AM05 gives ThOSe in P4/nmm, tetragonal a conventional cell volume of 111.9 Å³, a number of atoms in the cell of 6 and a volume per atom of 18.65 Å³.
r2SCAN gives L12 Ir$_3$Sc a conventional cell volume (Z = 1) of 60.54 Å³ and a volume per atom of 15.14 Å³.
PBEsol predicts that L12 Ni$_3$Ti has a conventional cell volume of 45.07 Å³ and a number of atoms in the cell of 4.
r2SCAN+rVV10 predicts that Al$_2$AsSe$_4$ in P4/nnc, tetragonal has a conventional cell volume of 697.5 Å³, a number of formula units Z of 4 and a volume per atom of 24.91 Å³.
HSE06 predicts that CsAsO$_3$ in Pbcm, orthorhombic has a conventional cell volume (Z = 4) of 473.8 Å³.
PET-OMat-S (machine-learned potential) gives TiCdCu2S4 in No. 121 a conventional cell volume (Z = 2) of 327.8 Å³ and a volume per atom of 20.49 Å³.
HSE06 predicts that BaSrPdAg in C2 has a conventional cell volume of 257.6 Å³ and a number of formula units Z of 2.
SevenNet-l3i5 (machine-learned potential) predicts that BiLi$_2$Cl$_5$ in I4/m, tetragonal has a conventional cell volume (16 atoms) of 416.9 Å³.
r2SCAN gives Mo$_2$V$_2$Ti in Cmcm, orthorhombic a conventional cell volume of 294.6 Å³ and a number of formula units Z of 4.
r2SCAN predicts that NaZnIn(SO4)3 in R3c has a conventional cell volume (hexagonal axes) of 1450 Å³ and a number of formula units Z of 6.
HSE06 gives BiAgBaS3 in No. 11 a conventional cell volume (12 atoms) of 316.5 Å³.
r2SCAN gives Sn$_2$TiO$_4$ in P4$_2$/mbc, tetragonal a conventional cell volume of 431.2 Å³ and a number of atoms in the cell of 28.
r2SCAN+rVV10 predicts that CaGe$_3$Se$_4$ in Pm, monoclinic has a conventional cell volume of 193.0 Å³ and a number of atoms in the cell of 8.
r2SCAN gives Pr7Hf3H3Se15 in P63/m a conventional cell volume (56 atoms) of 1276 Å³.
BEEF-vdW gives Pd$_5$SbP in P4/mmm, tetragonal a conventional cell volume of 115.7 Å³ and a number of atoms in the cell of 7.
PBEsol predicts that cubic TiPbO$_3$ has a conventional cell volume (5 atoms) of 60.30 Å³.
PET-OMat-S (machine-learned potential) predicts that Pb$_6$Si$_3$C in I$\bar{4}$m2, tetragonal has a conventional cell volume of 575.8 Å³ and a number of formula units Z of 2.
r2SCAN gives Ba$_4$SSe$_3$ in Pmmm, orthorhombic a conventional cell volume (8 atoms) of 286.6 Å³.
LDA predicts that pyrite-type GeO$_2$ has a conventional cell volume (Z = 4) of 101.7 Å³ and a volume per atom of 8.472 Å³.
PET-OMat-S (machine-learned potential) gives Tl2TeCl2Br4 in I4/m a conventional cell volume (Z = 2) of 631.3 Å³ and a volume per atom of 35.07 Å³.
r2SCAN predicts that Sn$_4$In in P6/mmm, hexagonal has a conventional cell volume (5 atoms) of 136.6 Å³.
vdW-DF3-opt2 predicts that orthorhombic perovskite GaNdO$_3$ has a conventional cell volume of 234.2 Å³, a number of formula units Z of 4 and a volume per atom of 11.71 Å³.
r2SCAN predicts that NaCl-type CsF has a conventional cell volume of 217.3 Å³ and a number of formula units Z of 4.
PBEsol gives Mn3Fe3PdNi in Cmme a conventional cell volume (Z = 4) of 379.7 Å³.